DFT results

With r2SCAN+rVV10 shifted to the HSE06 gap, we obtain for K₄IBr₂Cl (space group No. 74) a photon energy hν at the 1 per micron onset of direct absorption of 5.36 eV, a computed excess of the optical onset over the energy gap of 0.17 eV, a photon energy hν at the 10 per micron onset of direct absorption of 6.38 eV, a direct absorption coefficient at 589 nm of 0.00 per μm and a photovoltaic efficiency limit of a 0.5 μm film from direct optical transitions of 0.0 %.

With r2SCAN shifted to the HSE06 gap, we obtain for BaHf15O31 (space group P1) a photon energy hν at the 1 per micron onset of direct absorption of 5.16 eV, a computed excess of the optical onset over the energy gap of 0.25 eV, a photon energy hν at the 10 per micron onset of direct absorption of 6.29 eV, a direct absorption coefficient at 589 nm of 0.00 per μm and a photovoltaic efficiency limit of a 0.5 μm film from direct optical transitions of 0.0 %.

With r2SCAN+rVV10 shifted to the HSE06 gap, we obtain for C₄H₁₆Cl₂CuN₄O₈ (space group No. 2) a photon energy hν at the 1 per micron onset of direct absorption of 6.42 eV, a computed excess of the optical onset over the energy gap of 2.44 eV, a photon energy hν at the 10 per micron onset of direct absorption of 6.98 eV, a direct absorption coefficient at 589 nm of 0.00 per μm and a photovoltaic efficiency limit of a 0.5 μm film from direct optical transitions of 0.0 %.

With r2SCAN shifted to the HSE06 gap, we obtain for Sc(SeO3)Br (space group Pnma) a photon energy hν at the 1 per micron onset of direct absorption of 4.84 eV, a computed excess of the optical onset over the energy gap of 0.02 eV, a photon energy hν at the 10 per micron onset of direct absorption of 5.03 eV, a direct absorption coefficient at 589 nm of 0.00 per μm and a photovoltaic efficiency limit of a 0.5 μm film from direct optical transitions of 0.0 %.

With r2SCAN shifted to the HSE06 gap, we obtain for KTlH₂Cl₄ (space group No. 97) a photon energy hν at the 1 per micron onset of direct absorption of 5.16 eV, a computed excess of the optical onset over the energy gap of 0.12 eV, a photon energy hν at the 10 per micron onset of direct absorption of 5.57 eV, a direct absorption coefficient at 589 nm of 0.00 per μm and a photovoltaic efficiency limit of a 0.5 μm film from direct optical transitions of 0.0 %.

Calculations on KBe₂AsH₂ (space group No. 63) with r2SCAN shifted to the HSE06 gap yield a photon energy hν at the 1 per micron onset of direct absorption of 3.76 eV, a computed excess of the optical onset over the energy gap of 0.63 eV, a photon energy hν at the 10 per micron onset of direct absorption of 4.46 eV, a direct absorption coefficient at 589 nm of 0.00 per μm and a photovoltaic efficiency limit of a 0.5 μm film from direct optical transitions of 0.7 %.

Calculations on Mo₃SCl₇ (space group No. 8) with r2SCAN+U+rVV10 shifted to the HSE06 gap yield a photon energy hν at the 1 per micron onset of direct absorption of 2.99 eV, a computed excess of the optical onset over the energy gap of 0.10 eV, a photon energy hν at the 10 per micron onset of direct absorption of 3.63 eV, a direct absorption coefficient at 589 nm of 0.00 per μm and a photovoltaic efficiency limit of a 0.5 μm film from direct optical transitions of 4.5 %.

Calculations on C₉H₈ClNO₃ (space group No. 2) with r2SCAN+rVV10 shifted to the HSE06 gap yield a photon energy hν at the 1 per micron onset of direct absorption of 4.25 eV, a computed excess of the optical onset over the energy gap of 0.14 eV, a photon energy hν at the 10 per micron onset of direct absorption of 4.25 eV, a direct absorption coefficient at 589 nm of 0.00 per μm and a photovoltaic efficiency limit of a 0.5 μm film from direct optical transitions of 0.0 %.

With r2SCAN+rVV10 shifted to the HSE06 gap, we obtain for C₁₈H₁₄O₄S₃ (space group No. 4) a photon energy hν at the 1 per micron onset of direct absorption of 3.48 eV, a computed excess of the optical onset over the energy gap of 0.04 eV, a photon energy hν at the 10 per micron onset of direct absorption of 3.73 eV, a direct absorption coefficient at 589 nm of 0.00 per μm and a photovoltaic efficiency limit of a 0.5 μm film from direct optical transitions of 1.3 %.

Calculations on Fr2MoF5 (space group P4/mmm) with r2SCAN+U shifted to the HSE06 gap yield a photon energy hν at the 1 per micron onset of direct absorption of 4.87 eV, a computed excess of the optical onset over the energy gap of 1.25 eV, a photon energy hν at the 10 per micron onset of direct absorption of 4.91 eV, a direct absorption coefficient at 589 nm of 0.00 per μm and a photovoltaic efficiency limit of a 0.5 μm film from direct optical transitions of 0.0 %.

Calculations on PmBiPa₂O₈ (space group No. 47) with r2SCAN shifted to the HSE06 gap (remark: 4f levels left out) yield a photon energy hν at the 1 per micron onset of direct absorption of 3.65 eV, a computed excess of the optical onset over the energy gap of 0.51 eV, a photon energy hν at the 10 per micron onset of direct absorption of 4.21 eV, a direct absorption coefficient at 589 nm of 0.00 per μm and a photovoltaic efficiency limit of a 0.5 μm film from direct optical transitions of 1.0 %.

With r2SCAN shifted to the HSE06 gap, we obtain for NaBa₃Nd₃Si₆O₂₀ (space group No. 40) (remark: 4f levels left out) a photon energy hν at the 1 per micron onset of direct absorption of 6.82 eV, a computed excess of the optical onset over the energy gap of 0.52 eV, a photon energy hν at the 10 per micron onset of direct absorption of 7.52 eV, a direct absorption coefficient at 589 nm of 0.00 per μm and a photovoltaic efficiency limit of a 0.5 μm film from direct optical transitions of 0.0 %.

Calculations on Na₅CaBr₇ (space group No. 63) with r2SCAN+rVV10 shifted to the HSE06 gap yield a photon energy hν at the 1 per micron onset of direct absorption of 5.42 eV, a computed excess of the optical onset over the energy gap of 0.09 eV, a photon energy hν at the 10 per micron onset of direct absorption of 6.21 eV, a direct absorption coefficient at 589 nm of 0.00 per μm and a photovoltaic efficiency limit of a 0.5 μm film from direct optical transitions of 0.0 %.

Calculations on CaMgB₆O₈(OH)₆·3H₂O (space group No. 13) with r2SCAN shifted to the HSE06 gap yield a photon energy hν at the 1 per micron onset of direct absorption of 7.93 eV, a computed excess of the optical onset over the energy gap of 0.58 eV, a photon energy hν at the 10 per micron onset of direct absorption of 8.87 eV, a direct absorption coefficient at 589 nm of 0.00 per μm and a photovoltaic efficiency limit of a 0.5 μm film from direct optical transitions of 0.0 %.

Calculations on CaWO₄ (space group No. 13) with r2SCAN shifted to the HSE06 gap yield a photon energy hν at the 1 per micron onset of direct absorption of 5.14 eV, a computed excess of the optical onset over the energy gap of 0.16 eV, a photon energy hν at the 10 per micron onset of direct absorption of 5.33 eV, a direct absorption coefficient at 589 nm of 0.00 per μm and a photovoltaic efficiency limit of a 0.5 μm film from direct optical transitions of 0.0 %.

With r2SCAN+U shifted to the HSE06 gap, we obtain for SrNi₂V₂O₈ (space group No. 148) a photon energy hν at the 1 per micron onset of direct absorption of 4.19 eV, a computed excess of the optical onset over the energy gap of 0.00 eV, a photon energy hν at the 10 per micron onset of direct absorption of 4.58 eV, a direct absorption coefficient at 589 nm of 0.00 per μm and a photovoltaic efficiency limit of a 0.5 μm film from direct optical transitions of 0.0 %.

Calculations on BaMg₂MnH₈ (space group No. 164) with r2SCAN shifted to the HSE06 gap yield a photon energy hν at the 1 per micron onset of direct absorption of 3.03 eV, a computed excess of the optical onset over the energy gap of 0.19 eV, a photon energy hν at the 10 per micron onset of direct absorption of 4.53 eV, a direct absorption coefficient at 589 nm of 0.00 per μm and a photovoltaic efficiency limit of a 0.5 μm film from direct optical transitions of 2.9 %.

Calculations on Sr₂(Se₂O₅)(SeO₃) (space group No. 2) with r2SCAN shifted to the HSE06 gap yield a photon energy hν at the 1 per micron onset of direct absorption of 5.01 eV, a computed excess of the optical onset over the energy gap of 0.07 eV, a photon energy hν at the 10 per micron onset of direct absorption of 5.07 eV, a direct absorption coefficient at 589 nm of 0.00 per μm and a photovoltaic efficiency limit of a 0.5 μm film from direct optical transitions of 0.0 %.

With r2SCAN shifted to the HSE06 gap, we obtain for PbGdF5 (space group C2/c) a photon energy hν at the 1 per micron onset of direct absorption of 6.72 eV, a computed excess of the optical onset over the energy gap of 0.19 eV, a photon energy hν at the 10 per micron onset of direct absorption of 6.93 eV, a direct absorption coefficient at 589 nm of 0.00 per μm and a photovoltaic efficiency limit of a 0.5 μm film from direct optical transitions of 0.0 %.

Calculations on CsGdSeS (space group No. 186) with r2SCAN+rVV10 shifted to the HSE06 gap yield a photon energy hν at the 1 per micron onset of direct absorption of 3.29 eV, a computed excess of the optical onset over the energy gap of 0.49 eV, a photon energy hν at the 10 per micron onset of direct absorption of 3.47 eV, a direct absorption coefficient at 589 nm of 0.00 per μm and a photovoltaic efficiency limit of a 0.5 μm film from direct optical transitions of 3.2 %.

Calculations on NaSr₂CmTi₄O₁₂ (space group No. 111) with r2SCAN shifted to the HSE06 gap yield a photon energy hν at the 1 per micron onset of direct absorption of 3.71 eV, a computed excess of the optical onset over the energy gap of 0.31 eV, a photon energy hν at the 10 per micron onset of direct absorption of 4.06 eV, a direct absorption coefficient at 589 nm of 0.00 per μm and a photovoltaic efficiency limit of a 0.5 μm film from direct optical transitions of 0.8 %.

With r2SCAN+rVV10 shifted to the HSE06 gap, we obtain for RbCuCl₃ (space group No. 60) a photon energy hν at the 1 per micron onset of direct absorption of 2.77 eV, a computed excess of the optical onset over the energy gap of 0.01 eV, a photon energy hν at the 10 per micron onset of direct absorption of 2.87 eV, a direct absorption coefficient at 589 nm of 0.00 per μm and a photovoltaic efficiency limit of a 0.5 μm film from direct optical transitions of 7.3 %.

Calculations on C₁₉H₁₅NO₂S (space group No. 2) with r2SCAN+rVV10 shifted to the HSE06 gap yield a photon energy hν at the 1 per micron onset of direct absorption of 2.98 eV, a computed excess of the optical onset over the energy gap of 0.05 eV, a photon energy hν at the 10 per micron onset of direct absorption of 3.35 eV, a direct absorption coefficient at 589 nm of 0.00 per μm and a photovoltaic efficiency limit of a 0.5 μm film from direct optical transitions of 4.8 %.

With r2SCAN+rVV10 shifted to the HSE06 gap, we obtain for CsNaTcCl6 (space group P-31c) a photon energy hν at the 1 per micron onset of direct absorption of 3.51 eV, a computed excess of the optical onset over the energy gap of 0.10 eV, a photon energy hν at the 10 per micron onset of direct absorption of 4.39 eV, a direct absorption coefficient at 589 nm of 0.00 per μm and a photovoltaic efficiency limit of a 0.5 μm film from direct optical transitions of 0.8 %.